Computed values

| compound | symmetry | functional | result |
|---|---|---|---|
| zircon-type DyAsO4 | - | PBEsol+U | unit-cell volume 315.4 Å³; number of atoms in the cell 24 |
| CsAuCl4 | I4/mcm | PBE | volume of the conventional unit cell (Z = 4) 914.9 Å³ |
| BaMn3FeF11 | P63 | PBE0 | volume of the conventional unit cell (Z = 2) 455.4 Å³; volume per atom 14.23 Å³ |
| wurtzite BeO | P63mc | PBEsol | volume of the unit cell (Z = 2) 27.34 Å³; volume per atom 6.834 Å³ |
| Co1 Cr1 Ti2 | Fm-3m | r2SCAN | cell volume V 225.3 Å³; number of formula units Z 4 |
| CaRhIn | Pnma | vdW-DF-cx | cell volume 258.4 Å³; number of formula units Z 4; volume per atom 21.54 Å³ |
| Ir5 La2 Ru1 | P-3m1 | r²SCAN+rVV10 | cell volume 437.8 Å³; number of atoms in the cell 24 |
| wurtzite-stannite Cu2CdGeS4 | - | HSEsol | cell volume 310.6 Å³; number of formula units Z 2; volume per atom 19.41 Å³ |